Task: estimate the PBEsol result for CNdNi<sub>3</sub> (Pm-3m) (at 6 gigapascals).
Answer: calculated band gap 0.00 eV